ZnFrBr3 (space group C2/m, monoclinic) by r²SCAN+rVV10 → average Bader charge of Fr 0.87 e, average Bader charge of Zn 1.01 e, average Bader charge of Br -0.63 e
AuYBaTeSe2 (space group Cmcm, orthorhombic) by r²SCAN + spin-orbit coupling (remark: The undoped crystal's own electrons and holes change the coefficient by 10 μV/K or more up to 10¹⁸ per cm³ at 900 K, and the second set's often at heavier doping and lower temperature too. Those values hang on the gap, and on giving electrons and holes the same relaxation time. r2SCAN usually makes a gap too narrow. HSE06 gives these bands a gap of 1.43 eV) → intrinsic electrical conductivity divided by the relaxation time at 600 K 0.00017 ×10¹⁸ per Ω m s, intrinsic electrical conductivity divided by the relaxation time at 900 K 0.0099 ×10¹⁸ per Ω m s
CdZnGe2P4 (space group I-4) by HSE → theoretical minimum vertical gap between the valence and conduction bands 1.89 eV, ρ 4.36 g/cm3, energy relative to competing phases 10 meV atom⁻¹
AuGeTe (space group P1, triclinic) by r²SCAN+rVV10 → Au 5d orbital occupancy per atom 9.6, band center ε_5d − E_F of occupied Au states -4.80 eV, Ge 4s orbital occupancy per atom 1.6, band center ε_4s − E_F of occupied Ge states -9.01 eV, Ge 4p orbital occupancy per atom 2.5, Te 5s orbital occupancy per atom 1.8
Cs3B6H12S4Br (space group P6_3mc, hexagonal) by r²SCAN + spin-orbit coupling → hole-band spin splitting 9 meV, valence-band spin-splitting constant 0.09 eV Å, spin-splitting energy ΔE (CB) 1 meV
HfN (space group P6_3/mmc, hexagonal) by r²SCAN → ρλ product along the least favorable axis 28.7 ×10⁻¹⁶ Ω m²
SnNa4O3 (space group Cc, monoclinic) by HSEsol → theoretical bandgap 2.6 eV
Bi2Ba5O2 (space group P4/mmm, tetragonal) by r²SCAN+rVV10 → relative change in cell parameter a (%) for a relative volume change of 1% 0.31, linear strain along c (%) per 1% increase in volume 0.37